Calculated properties

Q: What does DFT (r2SCAN) give for Ca3Pd2 (No. 148)?
A: The Tc using a Morel–Anderson pseudopotential μ* of 0.10 is 0.00 K and the Tc using a Morel–Anderson pseudopotential μ* of 0.16 is 0.00 K.

Task: estimate the DFT (r2SCAN) result for LuAG (LuAG).
Answer: occupation n_2p per O atom 5.1 and VBM-referenced center of mass of the occupied O 2p partial DOS -2.21 eV